* P63/mmc RhTe(10-10) on I4/mmm Pt2Si(112): r2SCAN+rVV10 W_sep 1.79 J/m², shortest film–substrate distance 2.39 angstrom, ΔΦ (RhTe relative to Pt2Si) -0.51 eV
* P31c Si3N4(10-10) on Fd-3m Ge(110): r2SCAN+rVV10 W_sep 1.82 J/m², shortest film–substrate distance 1.88 angstrom, interface dipole -0.11 eV
* Sc2Te3(001) on top of Ge(110): r2SCAN+rVV10 W_sep 1.17 J/m², shortest film–substrate distance 2.66 angstrom, interface dipole -0.220 eV
* Fm-3m KF(100) on R-3m Ba3As2O8(01-12): r2SCAN+rVV10 W_sep 0.443 J/m², shortest film–substrate distance 2.48 angstrom, interface dipole -0.761 eV
* TaO2(100) on top of TaN(11-20) [P-6m2], coincidence cell 2: r2SCAN+rVV10 W_sep 2.64 J/m², shortest film–substrate distance 2.08 angstrom, ΔΦ (TaO2 relative to TaN) -0.485 eV
* TiN(001) coating on SrO-terminated SrTiO3(001): r2SCAN+rVV10 (remark: the interface didn't stay intact; this method failed a lab check: a work of adhesion's change between two substrates) W_sep 0.81 J/m², adhesion work (no more than twice the surface energy of the metal) 0.81 J/m², Young contact angle θ_Y 123 °
* Nb3Al2C(100) on top of HfSiS(001): r2SCAN+rVV10 W_sep 1.70 J/m², shortest film–substrate distance 2.47 angstrom, ΔΦ (Nb3Al2C relative to HfSiS) -0.86 eV
* TiN(001) coating on BeAl2O4(100): r2SCAN+rVV10 (remark: this method failed a lab check: a work of adhesion's change between two substrates) W_sep 1.24 J/m², adhesion work (no more than twice the surface energy of the metal) 1.24 J/m², Young contact angle θ_Y 108 °